With DFT-r2SCAN, we obtain for Cd6Se2TeS3 (P1) a bulk modulus B of 53 GPa.
Calculations on Zr3Se2 (I4/mmm) with r2SCAN+rVV10 yield a bulk modulus B of 71 GPa.
With r2SCAN+rVV10, we obtain for Sn4SbSe3 (I4/mmm) a bulk modulus B of 56 GPa.
With DFT-r2SCAN, we obtain for YCu2Ge2 (I4/mmm) a bulk modulus B of 111 GPa.
Calculations on NbPtCu (P-6m2) with DFT-r2SCAN yield a bulk modulus B of 224 GPa.
With DFT-r2SCAN, we obtain for NdIr3 (R-3m) a bulk modulus B of 211 GPa.
Calculations on Fe2MnAl (P4mm) with DFT-r2SCAN yield a bulk modulus B of 117 GPa.
Calculations on C14H18Cl2N2Pd (P-1) with r2SCAN+rVV10 yield a bulk modulus B of 12 GPa.
Calculations on Ca2GeO4 (P21/c) with DFT-r2SCAN yield a bulk modulus B of 101 GPa.
With DFT-r2SCAN, we obtain for HfAgIn2 (P4/mmm) a bulk modulus B of 100 GPa.
With r2SCAN+rVV10, we obtain for C8H7KO2Se (P21/c) a bulk modulus B of 14 GPa.
With DFT-r2SCAN, we obtain for Sr3MoN4 (Pbca) a bulk modulus B of 68 GPa.
With HSE06+D3, we obtain for braunite (Mn7SiO12) (remark: D3 may have made this false; near a switch in D3) a bulk modulus B of 198 GPa.
With DFT-r2SCAN, we obtain for K3AuSn4 (Pmmn) a bulk modulus B of 17 GPa.
Calculations on Ca2RhIrZn (Imm2) with DFT-r2SCAN yield a bulk modulus B of 87 GPa.
Calculations on Zn2HgO3 (C2/m) with DFT-PBEsol yield a bulk modulus B of 140 GPa.
With DFT (LDA), we obtain for RbKNaSb (P6_3mc) a bulk modulus B of 17 GPa.
With DFT-r2SCAN, we obtain for Sr4Mg3In (P4/mmm) a bulk modulus B of 23 GPa.
With GFN1-xTB (tight binding), we obtain for In4Ga3N7 (I-4m2) a bulk modulus B of 86 GPa.
Calculations on La5Mg (P4/mmm) with DFT-r2SCAN yield a bulk modulus B of 24 GPa.
With r2SCAN+rVV10, we obtain for cesium silver bismuth chloride double perovskite a bulk modulus B of 32 GPa.
With PET-OMat-S (machine-learned potential), we obtain for TiCo5S6 (P-31m) a bulk modulus B of 108 GPa.
Calculations on Sc2Hf5N8 (Immm) with DFT-r2SCAN yield a bulk modulus B of 242 GPa.
Calculations on ordered Na0.6Li0.4I (Imm2) with DFT-PBEsol yield a bulk modulus B of 16 GPa.
Calculations on YBi2FeO6 (R3) with r2SCAN+U yield a bulk modulus B of 80 GPa.
With r2SCAN+rVV10, we obtain for MgGa2Te2Se2 (C2) a bulk modulus B of 36 GPa.
With DFT-r2SCAN, we obtain for Mn3Rh4Ge (I4/mmm) a bulk modulus B of 185 GPa.
With DFT-r2SCAN, we obtain for GdLu2H3O3 (Imm2) a bulk modulus B of 139 GPa.
Calculations on KLi2As (Pmmn) with DFT-r2SCAN yield a bulk modulus B of 22 GPa.
With DFT-r2SCAN, we obtain for MgIrF6 (R-3) a bulk modulus B of 32 GPa.
Calculations on Sc3NbMn8 (P1) with DFT-r2SCAN yield a bulk modulus B of 68 GPa.
Calculations on La4Ir6O19 (I23) with DFT-PBEsol yield a bulk modulus B of 102 GPa.